Computed values

At the GGA-PBEsol level, BiCuYb (10$\bar{1}$0) [P6$_3$mc, hexagonal] (4.0 Å thick layer) (remark: doubtful) shows a density of states within about 0.2 eV of the Fermi level of 2.881 states/eV per atom. At the DFT-LDA level, AlCoRuHf [F$\bar{4}$3m, cubic] shows a density of states within about 0.2 eV of the Fermi level of 0.129 states/eV per atom.